1. MnCo$_3$ (No. 221), double counting: fixed, bands: pbesol, kelvin: 600: PBEsol+DMFT at 600 K with a fixed double counting proportion of states on the magnetic ions at the poorer edge of the DMFT band gap, defined as 0 if the gap is absent or set by a broad band 0.00 %
2. La$_3$Ni$_2$Cu$_3$ (No. 63): r2SCAN+DMFT at 600 K with a fixed double counting proportion of states on the magnetic ions at the poorer edge of the DMFT band gap, defined as 0 if the gap is absent or set by a broad band 0.00 %